Calculated properties

* LiCaTiWO6 (space group R3): r²SCAN+rVV10, from the Fermi surface average plasma frequency 3.57 eV
* lithium copper silicide (Li$_3$Cu$_{12}$Si$_4$) (space group I-43d): r²SCAN, from the Fermi surface average plasma frequency 3.78 eV